DFT results

1. Cmcm VB(010) on P-62m TaN(11-20): r2SCAN+rVV10 shortest distance across 2.07 Å
2. C$_{15}$H$_{12}$Cl$_{2}$N$_{2}$O$_{3}$ (space group Cc): r2SCAN+rVV10 volume 10.2 Å³ per atom
3. glassy Al$_{40}$O$_{60}$, barium-for-aluminum substitution (Ba$_\text{Al}$), mean over sites: DFT-HSE06 (remark: this method missed its lab check; a learned potential made the glass; only 3 of 6 sites gave a value) vertical level above valence band (charge 0 to -1) 2.82 eV, vertical level below conduction band (charge 0 to -1) 2.53 eV
4. BiRuAs (space group P2$_{1}$/c): DFT-r2SCAN mean interband ε2 from 800 to 2500 nm 30
5. HoO$_{2}$H$_{2}$Cl (space group P2$_{1}$/m): r2SCAN and r2SCAN+rVV10 static dielectric constant 9.5
6. monoclinic TaLaO$_{4}$, neutral tantalum-site vacancy (V$_\text{Ta}$), Ta-rich: DFT-r2SCAN formation energy 15.42 eV
7. Li$_{3}$Ni$_{7}$ (space group C2/m): DFT-r2SCAN net magnetic moment 0.38 μB per atom
8. RbKAgBi (space group Amm2): r2SCAN+rVV10 bulk over shear modulus 2.32, longitudinal sound speed 2.38 km/s, transverse sound speed 1.24 km/s, mean sound speed 1.39 km/s, Debye temperature 125 K, minimum lattice thermal conductivity 0.25 W/(m K)
9. In2UO6 (space group P321): DFT-r2SCAN shear modulus 46 GPa, Young's modulus 126 GPa
10. Y$_{2}$S$_{3}$O$_{12}$ (space group R-3c): DFT-r2SCAN vibrational free energy (50 K) 92 meV/atom, vibrational free energy (100 K) 89 meV/atom, vibrational free energy (200 K) 78 meV/atom, vibrational free energy (298 K) 60 meV/atom, vibrational free energy (600 K) -26 meV/atom, vibrational free energy (1000 K) -191 meV/atom
11. CuAg$_{2}$Co (space group P4/mmm): optPBE-vdW lowest optical phonon at the zone centre (negative if imaginary) 82.37 cm⁻¹
12. HfLa$_{2}$O$_{5}$ (space group C2/c): GW (G0W0@r2SCAN) quasiparticle weight at valence top 0.77, quasiparticle weight at conduction bottom 0.82
13. Ba$_{7}$ZrB$_{6}$O$_{18}$ (space group R-3), boron-site vacancy (V$_\text{B}$), in the growth that favours it most: r2SCAN with HSE06 band edges formation energy with Fermi level at valence band top (charge +2) 0.81 eV, formation energy with Fermi level at valence band top (charge +1) 1.41 eV, formation energy with Fermi level at valence band top (charge 0) 2.79 eV, formation energy with Fermi level at valence band top (charge -1) 4.89 eV, formation energy with Fermi level at valence band top (charge -2) 7.97 eV, formation energy with Fermi level at valence band top (charge -3) 10.68 eV
14. Gd2S3-type Y$_{2}$O$_{3}$ (space group Pnma), interstitial iron atom (Fe$_\text{i}$): r2SCAN, against HSE06's band edges defect's deepest level, from the nearer band edge 2.13 eV
15. MgCl$_{2}$ (0001) covered by Sr$_{3}$V$_{2}$O$_{8}$ (0001): r2SCAN+rVV10 work of separation 0.236 J/m², shortest distance across 3.15 Å, interface dipole 0.000926 eV
16. ScY$_{2}$Sb$_{2}$ (space group P4/mbm): r2SCAN+rVV10 mean Bader basin volume (Y) 17.9 Å³, mean Bader basin volume (Sc) 20.3 Å³, mean Bader basin volume (Sb) 38.1 Å³
17. AgPtTi$_{6}$ (space group Pm-3): optB88-vdW volume 16.3 Å³ per atom
18. In$_{5}$Pt$_{2}$La (space group Immm): DFT-r2SCAN reflectance (450 nm) 61 %, reflectance (550 nm) 61 %, reflectance (633 nm) 62 %, reflectance (650 nm) 62 %
19. C3H6ClNO (space group P21/c): r2SCAN+rVV10 nearest neighbours (H–N) 1.02 Å, nearest neighbours (C–H) 1.09 Å, nearest neighbours (C–O) 1.25 Å, nearest neighbours (C–Cl) 1.81 Å
20. AlRhRuSi (space group F-43m): DFT-r2SCAN wavelength (dip in reflectance) 510 nm, reflectance (dip in reflectance) 42 %
21. La6RuAg5 (space group Cmmm): DFT-r2SCAN reflectance (450 nm) 48 %, reflectance (550 nm) 58 %, reflectance (633 nm) 51 %, reflectance (650 nm) 51 %
22. ordered Hf$_{0.5}$Zr$_{0.5}$S$_{3}$ (space group Pm): r2SCAN+rVV10 quadrupole coupling size (Zr) 3.43 MHz, highest NQR line (Zr) 0.999 MHz
23. ordered Hg$_{0.25}$Cd$_{0.75}$Te (space group I-42m): r2SCAN+rVV10 and r2SCAN (remark: signs depend on the cell's orientation) piezoelectric stress coefficient (e14) -0.09 C/m², piezoelectric stress coefficient (e36) -0.09 C/m²
24. Tl3OsCl7 (space group Cm): r2SCAN+rVV10 band centre from the valence band top (filled shells, Cl 3p) -3.36 eV